{"compound": "Mg₄CuTl", "space_group": "I422, No. 97", "method": "r2SCAN meta-GGA", "frequency of the lowest Γ-point optical mode (negative values denote imaginary frequencies) [cm⁻¹]": 76.30}
{"compound": "Ta1.25Nb3.75Si3", "space_group": "I4/mcm", "system": "random alloy", "method": "r2SCAN meta-GGA", "heat of mixing [meV per atom]": -1.2, "interaction parameter Ω [eV per shared site]": -0.010, "mass density [g/cm3]": 8.54, "(V − V_Vegard)/V_Vegard [%]": 0.0}
{"compound": "LiNi₄Zn₈", "space_group": "I4/mmm, No. 139", "method": "r2SCAN, at 300 K with vibrations", "r2SCAN volume at 300 K including vibrational effects [Å³ per atom]": 13.60}
{"compound": "Ca₂RhTaO₆", "space_group": "P2₁/c, No. 14", "system": "holes", "method": "r2SCAN + SOC", "remark": "The undoped crystal's own electrons and holes change the coefficient by 10 μV/K or more up to 10¹⁸ per cm³ at 900 K, and the second set's often at heavier doping and lower temperature too. Those values hang on the gap, and on giving electrons and holes the same relaxation time. r2SCAN usually makes a gap too narrow. HSE06 gives these bands a gap of 2.93 eV; The holes are so heavy that they may hop rather than move in bands, which the calculation assumes", "thermoelectric power at 300 K and a carrier density of 1e+18 cm⁻³ [uV/K]": 763, "thermoelectric power at 300 K and a carrier density of 1e+19 cm⁻³ [uV/K]": 565, "thermoelectric power at 300 K and a carrier density of 1e+20 cm⁻³ [uV/K]": 368, "thermoelectric power at 300 K and a carrier density of 1e+21 cm⁻³ [uV/K]": 178}
{"compound": "Mg2SiSe4", "space_group": "Pnma", "system": "at 300 K", "method": "r2SCAN meta-GGA", "heat-carrier mean free path (median) [nm]": 33, "v_median of heat-carrying phonons [km/s]": 2.3, "thermal-conductivity-weighted median phonon lifetime [ps]": 12}
{"compound": "P3-type NaVS₂", "method": "r2SCAN meta-GGA", "centroid of the phonon DOS [cm⁻¹]": 209, "Debye temperature from the first moment of the phonon density of states [K]": 402, "widest phononic band gap [cm⁻¹]": 0, "zero-point energy correction [meV per atom]": 39.0, "specific heat capacity at constant volume c_V (T = 298 K) [kJ/(kg K)]": 0.659}
{"compound": "WPt4Ag3", "space_group": "I4/mmm", "method": "HSEsol", "cell volume per atom [Å³ per atom]": 15.5}
{"compound": "Rb3ZrF8", "space_group": "I-42m", "method": "r2SCAN meta-GGA", "nearest-neighbour bond length d(Zr–F) [Å]": 2.07, "nearest-neighbour bond length d(Rb–F) [Å]": 2.77}
{"compound": "amorphous GeO2", "system": "Hf on Ge's site, mean over sites", "method": "HSE06 hybrid DFT", "remark": "this method failed its lab check; a learned potential made the glass", "charge-state transition level (0/+) referenced to the VBM [eV]": 0.86, "donor ionization energy (0/+) [eV]": 4.36}
{"compound": "C₂₄H₂₆Cl₂CoN₄O₁₆", "space_group": "P1̄, No. 2", "method": "r2SCAN+rVV10", "elastic constant C45 [GPa]": -1.8, "elastic constant C46 [GPa]": -1.2, "elastic constant C56 [GPa]": -2.3}
{"compound": "VW₃Mo₈", "space_group": "Immm, No. 71", "method": "r2SCAN meta-GGA", "electric field gradient (EFG) V_zz at vanadium nuclei [×10²¹ V/m²]": -0.45, "asymmetry parameter η of the V EFG tensor": 0.11, "magnitude of C_Q(V) [MHz]": 0.568, "highest pure quadrupole resonance frequency of vanadium [MHz]": 0.122}
{"compound": "La2AuAl6Si4", "space_group": "R-3m", "method": "r2SCAN meta-GGA", "density of states at the Fermi level [per eV per atom]": 0.27}